Computed values

crystal & symmetry & functional & real relative permittivity (n² − k²) at 633 nm & ε$_2$ at 633 nm \\
\hline
Sn$_6$Fe$_6$Sc & P6/mmm & DFT-r2SCAN & 5.0 & 24 \\
RuTa$_2$Sc & Immm & DFT-r2SCAN & 10 & 29 \\
In$_2$Cu$_2$La & C2/m & DFT-r2SCAN & -2.5 & 21 \\
SnV$_7$ & I4/mmm & DFT-r2SCAN & 2.3 & 23 \\
HfMn2 & P63/mmc & DFT-r2SCAN & -0.41 & 26 \\
Zn$_{11}$AgZr & C2/m & DFT-r2SCAN & 0.98 & 25 \\
TaCrPt6 & P4/mmm & DFT-r2SCAN & 3.7 & 32 \\
Na5CeO4 & C2/m & r2SCAN+U & 2.7 & 2.6 \\
Au$_{12}$Ca & I4/mmm & DFT-r2SCAN & -11 & 8.7 \\
ZnRuTa & Cmcm & DFT-r2SCAN & 9.4 & 18 \\
AgPd$_4$Mg & C2/m & DFT-r2SCAN & -4.4 & 16 \\
CrNi5As & P4/mmm & DFT-r2SCAN & -7.6 & 29 \\
Al$_3$Pd$_4$Sc$_2$ & Cmce & DFT-r2SCAN & -4.3 & 15 \\
Cu3Au2Al2 & C2/m & DFT-r2SCAN & -10 & 17 \\
Ta$_3$HfMg$_2$N$_6$ & C2/m & DFT-r2SCAN & -4.5 & 12 \\
BiAu$_2$Ag$_2$ & C2/m & DFT-r2SCAN & -14 & 23 \\
Ga$_5$Zn$_3$La$_2$ & P$\bar{4}$m2 & DFT-r2SCAN & -4.6 & 29 \\
Cu3NiO6 & Cmmm & r2SCAN+U & 0.84 & 14 \\
Zn$_2$Pt$_9$Sb & P4/mmm & DFT-r2SCAN & 1.3 & 45 \\
In$_5$RhMg & P4/mmm & DFT-r2SCAN & -20 & 24 \\
Pt$_2$Zr$_2$Hf$_3$ & C2/m & DFT-r2SCAN & -0.66 & 22 \\
TiFe2P2 & P-3m1 & DFT-r2SCAN & 2.9 & 18 \\
BiInSn2Te4 & I-4m2 & r2SCAN+rVV10 & -12 & 32 \\
Ba3Mg9Ag2 & Immm & DFT-r2SCAN & -12 & 10 \\
AlGaAu$_2$Sr & P4/nmm & DFT-r2SCAN & -18 & 16 \\
MgRh2Ge2 & I4/mmm & DFT-r2SCAN & 6.6 & 22 \\
AlWGe & P3$_2$12 & DFT-r2SCAN & 16 & 16 \\
Zn$_4$LaBa & P6/mmm & DFT-r2SCAN & -7.0 & 17 \\
ReThBr & P$\bar{3}$m1 & r2SCAN+rVV10 & 9.7 & 9.5 \\
Zr$_4$GeP$_2$ & Cmcm & DFT-r2SCAN & 1.1 & 15 \\
AuSrBaSi$_3$ & Fmmm & DFT-r2SCAN & 10 & 16 \\
Pd$_8$YCaB$_2$ & P6/mmm & DFT-r2SCAN & -7.4 & 20 \\